Calculated properties

Compound & Symmetry & Case & Method & Remark & Result \\
\hline
CuF$_4$Zn & C2/c, No. 15 & - & r²SCAN & - & electron DOS effective mass 18 m_0; conduction band effective density of states N$_c$ at 300 K 2e+21 per cm³; energy distance to the next-lowest conduction band with the same spin orientation 0.00 eV; valence-band hole effective mass 31 m_0; hole density-of-states effective mass 16 m_0; N$_V$ (300 K) 1.6e+21 per cm³ \\
CrFO$_4$Tl & C2/m, No. 12 & - & r²SCAN shifted to the HSE06 gap & - & index of refraction for 589 nm light polarized perpendicular to the bc-plane 2.05; c-axis refractive index at 589 nm 2.10; index of refraction for b-polarized light (589 nm) 2.18 \\
Br$_6$KRuTl$_2$ & R$\bar{3}$, No. 148 & - & r²SCAN+rVV10 & - & net magnetization 0.00 Bohr magnetons per atom \\
GeLiO$_4$Pm & Pbcn, No. 60 & - & r²SCAN & 4f levels left out & energy above the convex hull 0.0 meV/atom; density ρ 5.91 g cm⁻³ \\
AsCoTi$_2$ & P2$_1$/m, No. 11 & - & r²SCAN & - & bulk modulus B 144 GPa \\
C$_8$H$_{10}$O$_4$ & P$\bar{1}$, No. 2 & - & r²SCAN+rVV10 & - & mean atoms-in-molecules (AIM) basin volume for C 8.9 Å³; mean atoms-in-molecules (AIM) basin volume for H 5.8 Å³; mean atoms-in-molecules (AIM) basin volume for O 15.3 Å³ \\
K3PH6 & Cmc21 & - & r²SCAN & - & energy above the convex hull 38 meV/atom; atomization energy per atom 2.21 eV atom⁻¹; density ρ 1.37 g cm⁻³ \\
Mo$_5$Nb & C2/m, No. 12 & - & r²SCAN & - & volume 16.0 Å³ per atom \\
NaAlTe2 & I-42d & - & PET-OMat-S (machine-learned potential) & doubtful: it relaxed to a cell whose proportions differ from the given one's by over 8% & volume 35.0 Å³ per atom \\
BiGa$_{15}$Sb$_{16}$ & I$\bar{4}$3m, No. 217 & element: Bi & r²SCAN+rVV10, harmonic & - & softest optical mode frequency at the Γ point (r2SCAN, negative for an unstable mode) 36 cm-1; highest Γ-point phonon frequency without LO-TO splitting (r2SCAN) 223 cm-1; min. cell-doubling phonon freq. (r2SCAN, imaginary as negative) 31 cm-1; r2SCAN most negative phonon frequency (0 if no imaginary modes) 0 cm-1; r²SCAN maximum phonon frequency ω$_{max}$ 224 cm-1; centre of gravity of the r²SCAN vibrational density of states 140 cm-1 \\
YLu & P-6m2 & 3 + 3 superlattice & r²SCAN+SOC & - & D(E) averaged from about 0.4 eV below to about 0.4 eV above E$_F$ 1.547 states/eV per atom \\
orthorhombic niobium monoboride (010)/tetragonal platinum(II) sulfide (101) interface & - & - & r²SCAN+rVV10 & this method failed a lab check: work of separation & work of separation W$_{sep}$ 3.71 J/m2 \\